{"compound": "yttrium zirconium rhodium boride (Y3Zr4Rh6B8)", "space_group": "#191", "method": "r2SCAN meta-GGA", "calculated energy gap [eV]": 0.00}
{"compound": "bismuth titanium tungsten oxide (BiTiWO6)", "space_group": "#5", "method": "r2SCAN+U", "width of the fully spin-polarized energy window below the VBM [eV]": 1.16, "CBM offset between the two spin channels [eV]": 0.18}
{"compound": "NbVMo", "space_group": "I4mm", "method": "r2SCAN meta-GGA", "unscreened free-electron (Drude) plasma energy [eV]": 6.46, "minimum unscreened plasma energy over polarizations [eV]": 5.40, "first (lowest) plasmon energy [eV]": 11.26, "Q_LSP (−ε′/ε″) at 633 nm": 0.12, "solar absorptance α_s (opaque) [%]": 32, "luminous transmittance T_lum for a 10 nm thin film [%]": 14}
{"compound": "1T-PdSe2", "space_group": "P-3m1", "system": "+2.4% uniaxial strain along [0001], other dimensions held", "method": "DFT-LDA", "DOS near E_F (about ±0.2 eV) [states/eV per atom]": 0.404, "average Fermi velocity [10⁵ m/s]": 5.718, "strain energy [meV per atom]": 2.948, "uniaxial stress (tension positive) [GPa]": 2.012}
{"compound": "cadmium beryllium selenide (CdBe2Se3)", "space_group": "#43", "method": "G₀W₀@r2SCAN", "calculated E_g (G0W0) [eV]": 3.85}
{"compound": "iridium monoboride (IrB)", "space_group": "#194", "system": "neutral vacant B site, 32-atom cell, Ir-rich", "method": "r2SCAN meta-GGA", "defect formation enthalpy ΔH_f [eV]": 0.16}
{"compound": "B2Er2K2O10Te", "space_group": "#14", "method": "r2SCAN meta-GGA", "volumetric mass density [g/cm³]": 5.66, "ΔE vs. competing phases [meV per atom]": -14}
{"compound": "Li4Be3(PO4)3Cl", "space_group": "P-43n", "system": "at 600 K", "method": "r2SCAN meta-GGA", "ω at 50% κ_ph accumulation (100 nm grains) [cm-1]": 81, "ω at 90% κ_ph accumulation (100 nm grains) [cm-1]": 228}
{"compound": "GeO6S2", "space_group": "#14", "system": "electrons in the conduction band", "method": "r2SCAN with spin–orbit coupling", "Seebeck coefficient at 900 K and a carrier concentration of 1e+18 cm⁻³ [μV/K]": -581, "Seebeck coefficient at 900 K and a carrier concentration of 1e+19 cm⁻³ [μV/K]": -384, "Seebeck coefficient at 900 K and a carrier concentration of 1e+20 cm⁻³ [μV/K]": -195, "Seebeck coefficient at 900 K and a carrier concentration of 1e+21 cm⁻³ [μV/K]": -60}
{"compound": "TiFe2Co2Au", "space_group": "Imm2", "system": "-1% biaxial strain in the (001) plane", "method": "rev-vdW-DF2", "remark": "doubtful", "magnetic moment [Bohr magnetons per atom]": 1.05}
{"compound": "Ca5Ta4O15", "space_group": "P-3c1", "method": "r2SCAN meta-GGA", "basal-plane hole effective mass [m_0]": 8.6, "effective mass of holes in the c direction [m_0]": 12}
{"compound": "thallium actinium oxide (TlAc3O6)", "space_group": "#36", "method": "r2SCAN with independent particles and HSE06's gap, at long wavelengths", "independent-particle birefringence Δn in the long-wavelength limit": 0.111, "independent-particle refractive index in the long-wavelength limit": 2.04}
{"compound": "film of Im-3m W(110) on I4/mmm OsAl2(101), fit 3", "method": "r2SCAN+rVV10", "shortest film–substrate distance [Å]": 2.48, "interface dipole potential [eV]": 0.785}
{"compound": "La8Al2Si", "space_group": "C2/m", "method": "r2SCAN meta-GGA", "plasma frequency [eV]": 2.18, "rms band velocity at the Fermi level [×10⁵ m/s]": 2.63, "figure of merit ρ_0λ [×10⁻¹⁶ Ω m²]": 29.4, "minimum plasma energy ħω_p [eV]": 1.77, "maximum plasma frequency [eV]": 2.67, "resistivity–mean free path product along the best axis [×10⁻¹⁶ Ω m²]": 21.2}
{"compound": "MnAu", "space_group": "P4/mmm", "method": "r2SCAN meta-GGA", "largest atomic magnetic moment [μ_B]": 4.20, "magnetization [T]": 0.00, "absolute DOS spin polarization at E_F [%]": 0.00, "min(E_non-FM) − E_FM [meV per magnetic atom]": -115, "experiment": "ordered moment = 3.5 μB (distorted CsCl type, for Mn)"}
{"compound": "Rb2RuBr2F4", "space_group": "P-1", "method": "r2SCAN meta-GGA", "magnetic moment [Bohr magnetons per atom]": 0.00}